Hg3SnSe4 [#121], +1% strain applied along the [100] axis by GGA-PBEsol -> cell volume per atom 30.9 A^3/atom
Rb2Po5 [#12] by r2SCAN+rVV10 -> ħω_p (intraband, unscreened) 1.74 eV, smallest principal Drude plasma energy ħω_p 0.59 eV, lowest bulk plasmon energy 4.73 eV, transparency window width above the plasmon energy 0.00 eV, percentage of solar radiation absorbed by an opaque slab 54 %, daylight transmittance of a 10 nm film 31 %
Fm-3m NiSi2(111) on I41/amd TbPO4(110) by r2SCAN+rVV10 with HSE06 band edges (remark: this method failed a lab check: a barrier's change between two metals on one substrate; 4f levels left out) -> φBn 3.10 eV, φBp 4.81 eV
Pd4Pt6Si5 [#5], Ir at the Pt position (Ir_{Pt}) (site 5 of 6), 1 out of 12 by HSE (remark: doubtful: it includes the strain energy of another functional's geometry) -> substitution energy -0.08 eV
SnMgCu2Se4 [#111], electron carriers by HSE06 + SOC -> thermoelectric power at 600 K and a carrier density of 1e+18 cm⁻³ -317 μV K⁻¹, thermoelectric power at 600 K and a carrier density of 1e+19 cm⁻³ -204 μV K⁻¹, thermoelectric power at 600 K and a carrier density of 1e+20 cm⁻³ -80 μV K⁻¹
Sc3O7As [#160] by HSE -> calculated lowest direct bandgap 6.44 eV, calculated energy gap including spin-orbit interaction 6.25 eV
In8Te12S3 [#15] by r2SCAN+rVV10 -> calculated Kane parameter Ep for the transition across the lowest direct bandgap 3.26 eV
MoO3-II [P21/m], +1.5% shear strain between [100] and [010] by r2SCAN+rVV10 -> average nearest-neighbour interatomic distance 1.759 Å, shortest center-to-vertex distance in the O coordination polyhedron 1.674 Å, maximum distance from O to its first-shell neighbors 1.943 Å
ScPO4 [#181] by r²SCAN -> nearest-neighbour P–O distance 1.53 Å, nearest-neighbour Sc–O distance 1.96 Å
BaAs2P [#12] by r2SCAN+rVV10 -> hydrogenic acceptor binding energy 43.5 meV, aB* of a hydrogen-like acceptor 11.1 Å, hydrogenic donor binding energy 40.7 meV, effective Bohr radius of a hydrogenic donor 11.8 Å, static dielectric constant for point-charge screening 14.6
MgSb2O4 [P42/mbc], at 300 K by r²SCAN -> median mean free path of heat-carrying phonons 33 nm, median velocity of the phonons responsible for heat conduction 2.3 km s⁻¹, median phonon lifetime (heat-carrying modes) 14 ps
Sr2LaFe2O7 [I4/mmm] by r2SCAN+U -> magnetisation μ0M 0.69 T, spin polarization at the Fermi level 100 %